We ran r²SCAN+rVV10 shifted to the HSE06 gap on SeTe2 (space group P63mc) and found that its long-wavelength refractive index is 5.36, its clamped-ion dielectric permittivity ε(∞) is 28.8, its RI at 589 nm is 6.61, its Δn(λ → ∞) is 0.390, its birefringence at a wavelength of 589 nm is 2.568 and its energy at which direct absorption first reaches 1 per micrometre is 0.87 eV.
We ran r²SCAN+rVV10 shifted to the HSE06 gap on AgBi2Cs3K2 (space group R-3m) and found that its long-wavelength refractive index is 2.74, its clamped-ion dielectric permittivity ε(∞) is 7.53, its RI at 589 nm is 3.88, its Δn(λ → ∞) is 0.399, its birefringence at a wavelength of 589 nm is 1.071 and its energy at which direct absorption first reaches 1 per micrometre is 1.51 eV.
When Nb6SI9 (space group P-1) is calculated with r²SCAN+rVV10 shifted to the HSE06 gap, the long-wavelength refractive index is 3.15, the clamped-ion dielectric permittivity ε(∞) is 9.94, the RI at 589 nm is 2.59, the Δn(λ → ∞) is 0.823, the birefringence at a wavelength of 589 nm is 0.454 and the energy at which direct absorption first reaches 1 per micrometre is 1.08 eV.
We ran r²SCAN shifted to the HSE06 gap on double perovskite Ba2MoO6Zn and found that its long-wavelength refractive index is 2.25, its clamped-ion dielectric permittivity ε(∞) is 5.05, its RI at 589 nm is 2.34, its Abbe number Vd is 17, its energy at which direct absorption first reaches 1 per micrometre is 3.87 eV and its calculated absorption onset relative to the band gap is 0.24 eV.
When C12H22Cl2MgN10O6 (space group P-1) is calculated with r²SCAN+rVV10 shifted to the HSE06 gap, the long-wavelength refractive index is 1.71, the clamped-ion dielectric permittivity ε(∞) is 2.92, the RI at 589 nm is 1.75, the Δn(λ → ∞) is 0.373, the birefringence at a wavelength of 589 nm is 0.428 and the Abbe number Vd is 22.
When Br5Li2Tl3 (space group Immm) is calculated with r²SCAN shifted to the HSE06 gap + spin-orbit coupling, the long-wavelength refractive index is 2.18, the clamped-ion dielectric permittivity ε(∞) is 4.77, the RI at 589 nm is 2.31, the Δn(λ → ∞) is 0.052, the birefringence at a wavelength of 589 nm is 0.081 and the energy at which direct absorption first reaches 1 per micrometre is 3.08 eV.
We ran r²SCAN+rVV10 shifted to the HSE06 gap on PrRb3S6Tb2 (space group C2/m) and found that its long-wavelength refractive index is 2.16, its clamped-ion dielectric permittivity ε(∞) is 4.65, its RI at 589 nm is 2.26, its Δn(λ → ∞) is 0.098, its birefringence at a wavelength of 589 nm is 0.124 and its Abbe number Vd is 15.
When RaIn2Po4 (space group I422) is calculated with r²SCAN shifted to the HSE06 gap + spin-orbit coupling, the long-wavelength refractive index is 3.27, the clamped-ion dielectric permittivity ε(∞) is 10.7, the RI at 589 nm is 3.09, the Δn(λ → ∞) is 0.550, the birefringence at a wavelength of 589 nm is 0.351 and the energy at which direct absorption first reaches 1 per micrometre is 1.14 eV.
We ran r²SCAN+rVV10 shifted to the HSE06 gap on BaLiScTe3 (space group Cmcm) and found that its long-wavelength refractive index is 2.80, its clamped-ion dielectric permittivity ε(∞) is 7.81, its RI at 589 nm is 3.32, its Δn(λ → ∞) is 0.135, its birefringence at a wavelength of 589 nm is 0.287 and its energy at which direct absorption first reaches 1 per micrometre is 1.82 eV.
We ran r²SCAN shifted to the HSE06 gap on Tb2GeTaN5 (space group Cmc21) and found that its long-wavelength refractive index is 2.85, its clamped-ion dielectric permittivity ε(∞) is 8.09, its RI at 589 nm is 3.07, its Δn(λ → ∞) is 0.272, its birefringence at a wavelength of 589 nm is 0.237 and its energy at which direct absorption first reaches 1 per micrometre is 1.58 eV.
When O6OsPtSr (space group P312) is calculated with r²SCAN shifted to the HSE06 gap, the long-wavelength refractive index is 2.70, the clamped-ion dielectric permittivity ε(∞) is 7.32, the RI at 589 nm is 2.50, the Δn(λ → ∞) is 0.600, the birefringence at a wavelength of 589 nm is 0.658 and the energy at which direct absorption first reaches 1 per micrometre is 1.43 eV.
When Lu2O2Se (space group P-3m1) is calculated with r²SCAN shifted to the HSE06 gap, the long-wavelength refractive index is 2.29, the clamped-ion dielectric permittivity ε(∞) is 5.25, the RI at 589 nm is 2.36, the Δn(λ → ∞) is 0.032, the birefringence at a wavelength of 589 nm is 0.033 and the Abbe number Vd is 25.